Calculated properties

RbPuBr5 (C2/c, no. 15) / r²SCAN+rVV10 / energy above the convex hull: 52 meV per atom / cohesion energy: 3.40 eV atom⁻¹ / ρ: 4.91 g/cm3 / formation enthalpy with spin-orbit coupling: -1.703 eV atom⁻¹
In4AlP4Sb (Imm2, no. 44), under biaxial strain of +1.5% in the (001) plane / DFT-r2SCAN / d_max from Al to its first coordination shell: 2.442 Å / lattice strain Δd/d0 of the (001) planes: -1.669 %
FePtInO6 (P42nm, no. 102) / r²SCAN+U / EFG Vzz (Fe): 4.11 ×10²¹ V/m² / (Vxx − Vyy)/Vzz at the Fe site: 0.52 / EFG Vzz (In): 7.58 ×10²¹ V/m² / (Vxx − Vyy)/Vzz at the In site: 0.60 / magnitude of CQ(In): 141 MHz / maximum indium nuclear quadrupole resonance (NQR) frequency: 22.9 MHz
orthorhombic PdSe2 / r²SCAN + SOC (remark: The undoped crystal's own electrons and holes change the coefficient by 10 μV/K or more up to 10²⁰ per cm³ at 300 K, up to 10²⁰ at 600 K and up to 10²⁰ at 900 K, and the second set's often at heavier doping and lower temperature too. Those values, of which some even have their sign reversed, hang on the overlap, and on giving electrons and holes the same relaxation time. r2SCAN can close a real gap. HSE06 gives these bands a gap of 0.57 eV) / Seebeck coefficient Sa of the undoped material at 300 K: -164 μV/K / Seebeck coefficient Sa of the undoped material at 600 K: -146 μV/K / Seebeck coefficient Sa of the undoped material at 900 K: -124 μV/K / intrinsic Sbb(300 K): -153 μV/K / intrinsic Sbb(600 K): -154 μV/K / intrinsic Sbb(900 K): -143 μV/K
BaFe2PAs (I4mm, no. 107), ε = +1.5% along [100], all other strain components zero / MS-PBEl / electronic density of states near the Fermi level (within about 0.2 eV): 0.580 states/eV per atom / E(ε) − E(0): 2.161 meV per atom / uniaxial stress σ (positive in tension): 2.539 GPa
YCo3O6 (C2/m, no. 12), F incorporated on the O sublattice (F_O), Wyckoff 8j, x = 0.23, y = 0.33, z = 0.69 / r²SCAN with HSE06 band edges (remark: further charges may be stable) / ZPL energy for hole capture by the 0 charge state: 2.56 eV / reorganisation energy λ for hole capture by a centre of charge 0: 0.67 eV / average phonon energy for hole capture in charge state 0: 46 meV / lower bound on the Huang–Rhys factor S for hole capture in charge state 0: 14.6 / classical energy barrier for hole capture by multiphonon emission at charge 0: 1.32 eV / luminescence band maximum for radiative capture of a hole by the defect with charge 0: 1.89 eV
BaCaAg4In2 (R-3m, no. 166) / DFT-r2SCAN / number of electrons in occupied 5p states per Ba atom: 6.0 / band center ε_5p − EF of occupied Ba states: -14.16 eV / number of electrons in occupied 4d states per Ag atom: 9.8 / band center ε_4d − EF of occupied Ag states: -5.09 eV / number of electrons in occupied 5s states per In atom: 1.5 / band center ε_5s − EF of occupied In states: -5.76 eV
BaCdO2 (P3121) / MACE-MPA-0 (machine-learned potential) / lowest zone-centre optic mode frequency (negative when imaginary): 19.47 cm-1
Ca2MgAg4Ga3 (P-4m2, no. 115) / DFT-r2SCAN / bulk resistivity times mean free path along the axis where the product is largest: 14.2 ×10⁻¹⁶ Ω m²
AlAs (100) covered by hexagonal CuAlO2 (10-10) / r²SCAN+rVV10 / work of separation W_sep: 0.970 J m-2 / shortest distance across the interface: 1.79 Å / potential step due to the interface dipole: -0.962 eV
La2Pt3Zn2 (Cmcm, no. 63) / DFT-r2SCAN / C44: 15.0 GPa / C55: 49.2 GPa / C66: 7.2 GPa
Pb2OBrF (Cmme, no. 67) / DFT-r2SCAN / EFG Vzz (Br): -2.25 ×10²¹ V/m² / (Vxx − Vyy)/Vzz at the Br site: 0.54 / magnitude of CQ(Br): 16.8 MHz / maximum bromine nuclear quadrupole resonance (NQR) frequency: 8.77 MHz / EFG Vzz (F): -1.28 ×10²¹ V/m² / (Vxx − Vyy)/Vzz at the F site: 0.28
Li3DySb2 (P-3m1), interstitial Dy / r²SCAN with HSE06 band edges (remark: 4f levels left out) / (3+/2+) triple donor level above the valence band: 0.06 eV / (3+/2+) triple donor level below the conduction band: 0.06 eV / (2+/1+) double donor level above the valence band: 0.10 eV / (2+/1+) double donor level below the conduction band: 0.03 eV / (1+/0) donor level above the valence band: 0.12 eV / (1+/0) donor level below the conduction band: 0.01 eV
Sr2Pt2Ge(100) (Fdd2, no. 43), Ge termination above Sr / DFT-r2SCAN / work function: 3.13 eV
AgInF4 (C2/c) / DFT-r2SCAN / CBM effective mass: 0.47 m_0
CaNi5 (P6/mmm) / r²SCAN + SOC / m_orb(Ca) for M ∥ c: -0.002 Bohr magnetons / Ca orbital moment for magnetization along the a axis: -0.001 Bohr magnetons